Computed values

Crystal & Symmetry & System & Method & Result \\
\hline
Pb2SeS & - & nanosheet & rev-vdW-DF2 & electron affinity (EA) 3.1 eV \\
SrMg2Sb2 & P-3m1 & - & PET-OMAD-S (machine-learned potential) & B0 38 GPa \\